Calculations on MnFeCo4Ga2 (No. 160) (+1.2% (11-20) biaxial strain) with PBEsol yield a net moment of 1.14 μB/atom. Calculations on the (110) surface of Sc2PdAg (Fm-3m) (7.0 Å film) with rev-vdW-DF2 (remark: doubtful: it includes the strain energy of another functional's geometry) yield a surface energy of 1.32 J/m2. Calculations on ordered Zr0.75Ti0.25Sb0.5As0.5 (No. 164) (P3m1 configuration, 5% heteroatomic pairs) with HSE06 (remark: doubtful: a label or description may not fit the structure that was computed) yield a density of states within about 0.4 eV of the Fermi level of 0.280 states/eV per atom. With r²SCAN, we obtain for ScTi2Ga4 (No. 139) an electrons per atom (filled shells, Ga 4p) of 2.4 and a band centre from the Fermi level (filled shells, Ga 4p) of -3.15 eV.